DFT results

HSE06 gives CuAlF4 in P21/c, no. 14 a unit cell volume of 161.6 Å³, a number of atoms in the cell of 12 and a volume per atom of 13.47 Å³. MACE-MPA-0+D3(BJ) (machine-learned potential) predicts that YSc2N3 in Immm, no. 71 has a conventional cell volume of 148.6 Å³ and a number of atoms in the cell of 12. HSE06 gives CaMg2La in Immm, no. 71 a volume of the unit cell of 252.9 Å³ and a number of formula units Z of 2. PET-OMat-S (machine-learned potential) predicts that Si6C5Ge in Cm, no. 8 has a cell volume of 285.1 Å³, a number of formula units Z of 2 and a volume per atom of 11.88 Å³.